DFT results

Zr<sub>2</sub>Co<sub>2</sub>Ag (Immm, orthorhombic) by TM (remark: another spin order may be lower) → magnetic moment 0.78 μB/formula unit
Mn<sub>3</sub>Pd<sub>3</sub>Si<sub>2</sub>Ge (P-6, hexagonal) by PBE (remark: another spin order may be lower) → magnetic moment 9.24 μB/formula unit
Rb<sub>2</sub>TaSbO<sub>6</sub> (Fm-3m, cubic) by r2SCAN → total magnetic moment 0.00 μB/formula unit
Zr<sub>3</sub>Pt<sub>4</sub>Sb<sub>4</sub> (I-42m, tetragonal) by r2SCAN → total spin moment 0.00 μB per formula unit
KBa<sub>3</sub>Sn<sub>2</sub>TaO<sub>10</sub> (I4mm, tetragonal) by r2SCAN → net magnetic moment 0.00 μB/formula unit
Dy2Pt2Pb (P4/mbm) by r2SCAN (remark: 4f moments left out) → total magnetic moment 0.00 μB per formula unit
LiMgSb (P6<sub>3</sub>mc, hexagonal) by r2SCAN+rVV10 → total magnetic moment per formula unit 0.00 μB
CuHg<sub>3</sub>O<sub>4</sub> (C2/c, monoclinic) by r2SCAN+U → net moment per formula unit 0.00 μB
MnFePt<sub>2</sub>Ni<sub>4</sub> (C222, orthorhombic) by HSE06 (remark: another spin order may be lower) → total magnetic moment 11.55 μB per formula unit
BiTaO4 (C2/c) by PBEsol → total magnetic moment 0.00 μB/formula unit
PbGe<sub>4</sub>Se<sub>5</sub> (R3m, rhombohedral) by r2SCAN+rVV10 → magnetic moment per formula unit 0.00 μB
AgMn<sub>3</sub>Se<sub>4</sub> (I-42m, tetragonal) by r2SCAN+rVV10 → total spin moment 14.0 μB per formula unit
Li<sub>2</sub>TeO<sub>4</sub> (P2<sub>1</sub>/c, monoclinic) by r2SCAN → M<sub>tot</sub> 0.00 μB per formula unit
Cs<sub>4</sub>CrSe<sub>3</sub>S (Cm, monoclinic) by HSE06 (remark: another spin order may be lower) → net moment 2.00 μB/formula unit
YInN2 (P3m1) by r2SCAN → magnetic moment 0.00 μB/formula unit
Nb<sub>2</sub>CoB<sub>2</sub> (P4/mbm, tetragonal) by r2SCAN → net moment per formula unit 2.0 μB
Ag3PO4 (C2) by r2SCAN → total magnetic moment 0.00 μB/formula unit
cubic Laves phase LaPt<sub>2</sub> by rev-vdW-DF2 → magnetic moment per formula unit 0.00 μB
Sc<sub>2</sub>Au<sub>3</sub>P<sub>4</sub> (C2/m, monoclinic) by r2SCAN+rVV10 → total spin moment 0.00 μB/formula unit
Li<sub>3</sub>Pa<sub>2</sub>PuSe<sub>6</sub> (C2/m, monoclinic) by r2SCAN → magnetic moment per formula unit 0.00 μB
C15 LaFe2 (Fd-3m) by PBEsol → magnetic moment per formula unit 3.35 μB
ScHfFe<sub>4</sub> (F-43m, cubic) by r2SCAN → magnetic moment per formula unit 7.04 μB
Rb<sub>3</sub>IrO<sub>4</sub> (I4/mmm, tetragonal) by r2SCAN → net moment per formula unit 0.00 μB
GeNi2O4 (I-42m) by PBEsol (remark: another spin order may be lower) → total magnetic moment 4.00 μB per formula unit
Ti5GeC2N2 (P63/mmc) by r2SCAN → magnetic moment per formula unit 0.00 μB
La<sub>3</sub>NiAu<sub>3</sub> (Imm2, orthorhombic) by r2SCAN+rVV10 → total magnetic moment 0.00 μB/formula unit
CrTi<sub>2</sub>SiC<sub>4</sub> (P3m1, trigonal) by HSE12s (remark: another spin order may be lower) → M<sub>tot</sub> 2.0 μB per formula unit
Ag<sub>2</sub>BeSiS<sub>4</sub> (I-4, tetragonal) by HSE06+D3 → magnetic moment 0.00 μB per formula unit
CdGaF<sub>5</sub> (Immm, orthorhombic) by r2SCAN → net moment per formula unit 0.00 μB
Pt<sub>3</sub>GeSi<sub>5</sub> (Imm2, orthorhombic) by r2SCAN → M<sub>tot</sub> 0.00 μB per formula unit
Co<sub>4</sub>Ag<sub>4</sub>CuRu<sub>3</sub> (Cm, monoclinic) by PBEsol (remark: another spin order may be lower) → total spin moment 9.22 μB/formula unit
RaCaFe4O8 (P-31m) by r2SCAN+U → total magnetic moment 0.00 μB/formula unit